At the r2SCAN with hybrid band edges level, a film of Ge0.9Al0.1O1.95 on GaN (remark: a learned potential made the glass; this method failed a lab check: barrier for electrons) shows an electron barrier of 1.208 eV.
At the PET-OMat-S (machine-learned potential) level, HfTa2N (space group P4/nmm) (remark: without LO-TO splitting) shows a highest zone-center phonon frequency of 544 cm⁻¹.
According to r²SCAN, CoRh4Ge2 (space group R-3m) has a mean Bader charge (Co) of 0.47 e, a mean Bader charge (Rh) of -0.36 e and a mean Bader charge (Ge) of 0.48 e.
At the r2SCAN and r2SCAN+rVV10 level, orthorhombic BaSrMgSbP (space group Cmc21, no. 36) (remark: signs depend on the cell's orientation) shows a Pockels coefficient (r33) of 4.51 pm/V, a Pockels coefficient (r42) of -1.02 pm/V, a Pockels coefficient (r13) of -0.62 pm/V, a Pockels coefficient (r51) of -0.38 pm/V and a Pockels coefficient (r23) of 0.35 pm/V.
At the derived from diffusion Monte Carlo on cohesion (with LDA's fixed nodes) and from the RPA on formation and cohesion (on r2SCAN's orbitals) level, trigonal BaMg2N2 (space group P-3m1, no. 164) shows a shortfall of the RPA's cohesive energy of 0.10 eV per atom.
At the r²SCAN level, tetragonal CaPd2Ge2 (space group I4/mmm, no. 139) shows a highest phonon energy of 29 meV.
According to r²SCAN, the orthorhombic Li3Ni4Cu (101) surface (space group Pmna, no. 53) has a surface energy of 1.26 J/m².
At the r²SCAN level, rhombohedral LaNi3 (space group R-3m, no. 166) shows a density of 8.70 g/cm³.
According to r2SCAN+rVV10, orthorhombic Ca2MgSb2 (space group Cmc21, no. 36) has a mean Bader basin volume (Ca) of 15.7 Å³, a mean Bader basin volume (Mg) of 7.5 Å³ and a mean Bader basin volume (Sb) of 54.6 Å³.
According to r²SCAN, monoclinic KCoTaSe3 (space group P21/m, no. 11) has a sizes of spin moments (with spin-orbit coupling, Co) of 1.58 μB and a sizes of spin moments (with spin-orbit coupling, Ta) of 0.31 μB.
At the r2SCAN+rVV10 level, C11H12Cl3NO3 (space group P-1) shows an energy above hull of 272 meV/atom, a cohesive energy of 4.64 eV/atom and a density of 1.57 g/cm³.
According to r2SCAN+U, triclinic In7GeV8O28 (space group P1, no. 1) has a volume of 13.2 Å³ per atom.